(11-20) Co2 Cu3 Ni1 surface (P3m1, no. 156), 3.7-Å-thick slab by PBEsol+DMFT -> coefficient of the T-linear term in the electronic heat capacity 187.74 mJ/(mol K²)
Cu1 Ni3 Sn2 (P6/mmm, no. 191) by PBEsol+DMFT -> coefficient of the T-linear term in the electronic heat capacity 7.608 mJ/(mol K²)